MACE-MPA-0 (machine-learned potential) gives trirutile Al₂TeO₆ a cell volume V of 179.0 Å³ and a number of formula units Z of 2. PET-OMat-S (machine-learned potential) gives LaPt3 (space group Pm-3m) a cell volume V (4 atoms) of 75.91 Å³. r2SCAN+rVV10 gives C14H11N3O2 (space group P-1) a cell volume V of 588.0 Å³, a number of formula units Z of 2 and a volume per atom of 9.800 Å³. DFT (PBEsol) gives half-Heusler YNiBi (space group F-43m) a cell volume V of 261.0 Å³, a number of atoms in the cell of 12 and a volume per atom of 21.75 Å³. DFT (PBE) gives Ti2VSi6 (space group C222) a cell volume V of 246.6 Å³, a number of formula units Z of 2 and a volume per atom of 13.70 Å³. DFT (PBEsol) predicts that LaAgIn5 (space group P4/mmm) has a cell volume V of 174.7 Å³ and a number of formula units Z of 1. r2SCAN+rVV10 gives Bi₂S₃ (space group C2/c) a cell volume V (Z = 4) of 514.4 Å³. r2SCAN+rVV10 gives NaCl-type NdSb a cell volume V (8 atoms) of 258.4 Å³. DFT (PBEsol) gives VSi₂ (space group Fddd) a cell volume V of 298.6 Å³ and a number of atoms in the cell of 24. DFT (PBE) gives TiCrTe₂ (space group P3̄m1) a cell volume V of 90.50 Å³ and a number of formula units Z of 1. DFT (r2SCAN) gives Co (space group Fm-3m) a cell volume V of 43.69 Å³ and a number of atoms in the cell of 4. DFT (PBEsol) predicts that benitoite-type BaSi₄O₉ has a cell volume V (28 atoms) of 344.2 Å³. DFT (PBE) predicts that Sr2SnNbO6 (space group P4/mmm) has a cell volume V of 138.9 Å³ and a number of formula units Z of 1. DFT (PBEsol) predicts that TiIrZnGa (space group F-43m) has a cell volume V of 226.7 Å³ and a number of atoms in the cell of 16. PET-OMat-S (machine-learned potential) predicts that Ti₂PtAu (space group P4/mmm) has a cell volume V (Z = 1) of 64.89 Å³. hybrid DFT (HSE06) gives PdPtNi₂GeSi (space group P4mm) a cell volume V (Z = 1) of 77.59 Å³.